{"formula": "Sn2NaCsCl6", "sg": "R3", "xc": "PET-MAD-S 1.6 (machine-learned potential)", "unit cell volume (hexagonal axes) [Å³]": 997.3, "number of atoms in the cell": 30}
{"formula": "Fe4Hf4Ge7", "sg": "I4/mmm", "xc": "r²SCAN", "unit cell volume [Å³]": 921.0, "number of atoms in the cell": 60, "volume per atom [Å³]": 15.35}